First-principles data

Ga3Mn2 (space group I4/mmm, #139) was studied in r²SCAN, where its unit cell volume (Z = 2) equals 145.4 Å³ and its volume per atom equals 14.54 Å³.

Within r²SCAN+U, ThMnI6 (space group P-31c, #163) is found to have a unit cell volume of 713.9 Å³ and a number of formula units Z of 2.

Within PBEsol, Fe2BiTiO6 (space group R3, #146) is found to have a unit cell volume (hexagonal axes, Z = 3) of 338.0 Å³.

AlBiLa2O6 (space group I4/m, #87) was studied in SCAN+rVV10, where its unit cell volume equals 269.7 Å³ and its number of atoms in the cell equals 20.